A neutral vacant Ni site in NiErC₂ [Amm2] (Ni-rich) was studied in r2SCAN, where its ΔEf equals 1.91 eV.
Within r2SCAN+rVV10, a neutral vacant Ag site in Ag₃PSe₄ [I4̄2m] (site 4d at 0 0.5 0.25, Ag-rich) (remark: Another defect let the crystal relax to a form that is 10 meV per atom lower, so the crystal is unstable at 0 K) is found to have a ΔEf of 0.05 eV.
Neutral antisite Zr on the Si sublattice (14-fold site) in TiZrGeSi₃ [C222₁] (36-atom cell, from the pure elements) was studied in PET-OMAD-S (machine-learned potential), where its ΔEf equals 0.73 eV.
Within PET-OMat-S (machine-learned potential), a neutral vacant Pt site (8-fold site) in Zn₂CuPt₂Ti₂Mg [P4̄m2] (32-atom cell, from the pure elements) is found to have a ΔEf of 2.99 eV.
Within MACE-MPA-0+D3(BJ) (machine-learned potential), neutral antisite Al on the S sublattice (site 3 of 3) in Al₂S₃ [C2/m] (60-atom cell, Al-rich) is found to have a ΔEf of 1.71 eV.
A neutral Sn vacancy in CsKZnSn [P21/m] (32-atom cell, from the pure elements) was studied in r2SCAN+D3(BJ), where its ΔEf equals 2.30 eV.
A neutral vacant Pd site in PdLa [Cmcm] (Pd-rich) was studied in r2SCAN, where its ΔEf equals 1.96 eV.
Within PBEsol, a neutral As vacancy (site 1 of 4) in In4Al3As4Sb3 [R3m] (42-atom cell, from the pure elements) (remark: doubtful: it relaxed to a cell whose proportions differ from the given one's by over 8%) is found to have a ΔEf of 1.82 eV.
A neutral vacant N site (site 3 of 3) in AlIn₃N₃As [P3m1] (32-atom cell, from the pure elements) was studied in r2SCAN-L (remark: doubtful: it includes the strain energy of another functional's geometry), where its ΔEf equals 2.31 eV.
Within BEEF-vdW, a neutral Au interstitial in Zn₃AgAu₁₂ [P4/mmm] (32-atom cell, from the pure elements) (remark: doubtful: it includes the strain energy of another functional's geometry) is found to have a ΔEf of 3.81 eV.
Within r2SCAN, a neutral vacant Ge site in SnMg₂GeN₄ [Pmn2₁] (Ge-rich) is found to have a ΔEf of 6.55 eV.
Within r2SCAN+rVV10, a neutral vacant S site in Ti₃Rb₃P₇S₂₅ [P6₃] (site 2b at 1/3 2/3 0.79, S-rich) is found to have a ΔEf of 0.76 eV.
Within HSE06, a neutral As interstitial in CsMg2Zn2As3 [Pmmm] (32-atom cell, from the pure elements) (remark: doubtful: it includes the strain energy of another functional's geometry) is found to have a ΔEf of 2.06 eV.
A neutral Sn vacancy (site 2 of 3) in Ti2Sn3SSe9 [P1] (30-atom cell, from the pure elements) was studied in r2SCAN+D3(BJ) (remark: doubtful: it includes the strain energy of another functional's geometry), where its ΔEf equals 3.31 eV.
A neutral B interstitial in Mn2Fe2Co [I4/mmm] (25-atom cell, from the pure elements) was studied in vdW-DF2 (remark: doubtful: it includes the strain energy of another functional's geometry), where its ΔEf equals 1.88 eV.
Within SevenNet-l3i5 (machine-learned potential), a neutral Fe vacancy in NdFe4P12 [Im-3] (34-atom cell, from the pure elements) is found to have a ΔEf of 3.46 eV.
A neutral S vacancy (site 1 of 2) in TeS [P212121] (32-atom cell, S-rich) was studied in rVV10, where its ΔEf equals 0.47 eV.
A neutral vacant Ga site (site 1 of 6) in Ga₆P₃As₂Sb [Cm] (36-atom cell, from the pure elements) was studied in PBEsol (remark: doubtful), where its ΔEf equals 3.24 eV.
Within LDA, a neutral vacant In site (site 3 of 4) in GaIn₄BAs₆ [P1] (36-atom cell, from the pure elements) (remark: doubtful: it includes the strain energy of another functional's geometry) is found to have a ΔEf of 2.87 eV.
Within r2SCAN, a neutral vacant O site in cubic V₂ZrO₇ [Pa3̄] (site 24d at 0.06 0.71 0.41, O-rich) is found to have a ΔEf of 4.94 eV.
A neutral vacant Mg site in MgLiCsS₂ [C2/m] (30-atom cell, from the pure elements) was studied in MACE-MPA-0 (machine-learned potential), where its ΔEf equals 4.40 eV.
A neutral vacant La site in PtLa₄ [I4/m] (25-atom cell, Pt-rich) was studied in PBEsol, where its ΔEf equals 0.54 eV.
A neutral vacant In site (site 2 of 3) in AlIn₃N₄ [Pmn2₁] (32-atom cell, from the pure elements) was studied in r2SCAN+D4, where its ΔEf equals 6.22 eV.
A neutral vacant Te site in Ca₃GeTe₄ [R3m] (Te-rich) was studied in r2SCAN+rVV10, where its ΔEf equals 3.46 eV.